Computed values

Within GGA-PBEsol, BaSrLi4 (Immm) is found to have a unit-cell volume of 412.4 Å³, a number of formula units Z of 2 and a volume per atom of 34.37 Å³.
Li4Au2PbGe (P-4m2, tetragonal) was studied in r²SCAN, where its conventional cell volume (Z = 1) equals 131.8 Å³ and its volume per atom equals 16.48 Å³.
Within HISS, VSb2 (I4/mcm, tetragonal) is found to have a volume of the conventional unit cell (Z = 4) of 232.1 Å³ and a volume per atom of 19.34 Å³.
Within SevenNet-0 (machine-learned potential), GaBN2 (P3m1, trigonal) is found to have a volume of the unit cell of 34.82 Å³, a number of atoms in the cell of 4 and a volume per atom of 8.704 Å³.
Within GGA-PBEsol, TaNbN2 (P3m1, trigonal) is found to have a volume of the conventional unit cell (12 atoms) of 153.9 Å³ and a volume per atom of 12.83 Å³.
alpha-BeH2 (Ibam, orthorhombic) was studied in DFT-LDA, where its unit cell volume equals 251.3 Å³, its number of atoms in the cell equals 36 and its volume per atom equals 6.980 Å³.
Ni2GaO4 (Fd-3m, cubic) was studied in r²SCAN+U, where its unit-cell volume equals 556.1 Å³ and its number of atoms in the cell equals 56.
Within GGA-PBEsol, TaWSi4 (Cmmm, orthorhombic) is found to have a unit cell volume of 166.2 Å³ and a number of atoms in the cell of 12.
LaSc3Te6 (C2) was studied in HSE, where its unit cell volume equals 666.2 Å³ and its number of formula units Z equals 2.
hexagonal FeGe (P6/mmm) was studied in RPBE, where its conventional cell volume equals 88.86 Å³, its number of formula units Z equals 3 and its volume per atom equals 14.81 Å³.
Within BEEF-vdW, Ti2GaS (R3m, rhombohedral) is found to have a unit-cell volume (hexagonal axes) of 196.7 Å³ and a number of atoms in the cell of 12.
IBr (Cmcm) was studied in HSE06+D3, where its unit cell volume equals 286.2 Å³ and its number of atoms in the cell equals 8.